With r2SCAN+rVV10, we obtain for Ba3Zn2Sb2As2 in C2/m a Ba 5d contribution to N(EF) in states per eV per Ba atom of 0.079, a Zn 3d contribution to N(EF) in states per eV per Zn atom of 0.002, a Sb 5s contribution to N(EF) in states per eV per Sb atom of 0.016, a Sb 5p contribution to N(EF) in states per eV per Sb atom of 0.19, an As 4s contribution to N(EF) in states per eV per As atom of 0.002 and an As 4p contribution to N(EF) in states per eV per As atom of 0.024.